Within BSE on r2SCAN, Cu2GaBS4 (I-4) is found to have a linear dichroism of the B K edge of 2.24 Mb.